DFT results

Within DFT-PBEsol, hafnium titanium rhodium silicide (HfTiRh₂Si₂) [Pmn2₁] is found to have a volume of the unit cell of 177.4 Å³ and a number of formula units Z of 2.